DFT results

Crystal	Space group	Functional	Result
Heusler MnNi2Ge	Fm-3m	MACE-MPA-0 (machine-learned potential)	conventional cell volume (Z = 4) 197.2 Å³; volume per atom 12.32 Å³
Al4ZrY	#216	PET-OMat-S (machine-learned potential)	conventional cell volume (Z = 4) 455.9 Å³